First-principles data

## Mg<sub>5</sub>Ni<sub>3</sub>O<sub>8</sub> in R-3m, No. 166
DFT-HSE06 results
maximum magnitude of the atomic-sphere moment μ(Ni): 1.71 μ_B
maximum magnitude of the atomic-sphere moment μ(O): 0.13 μ_B

## ScHf in Pmmn
DFT-r2SCAN results
DOS(E<sub>F</sub>) (with SOC): 1.31 per eV per atom
cohesive energy including spin-orbit coupling: 5.00 eV per atom